Calculated properties

When Ca2ZnHgAs2 [Cm] is calculated with r2SCAN+rVV10+SOC, the average volume per atom is 24 Å^3/atom.
When P63/mmc Sr(0001) on R-3 Zn2SiO4(12-3-1), fit 2 is calculated with r2SCAN+rVV10 with HSE06 band edges (remark: this method failed a lab check: a barrier's change between two metals on one substrate), the φBn is 0.464 eV and the φBp is 4.39 eV.